PBEsol with the coupling to phonons run on LaB₆ (space group Pm3̄m, No. 221) finished: Sommerfeld coefficient γ = 2.41 mJ/(mol K²) [experiment: Sommerfeld coefficient = 2.303 mJ/(mol K²) (single crystal, low-temperature specific heat)]
PBEsol with the coupling to phonons run on C16 Zr2Ni (space group I4/mcm) finished: Sommerfeld coefficient γ = 15.02 mJ/(mol K²) [experiment: Sommerfeld coefficient = 14.55 mJ/(mol K²) (CuAl2 type)]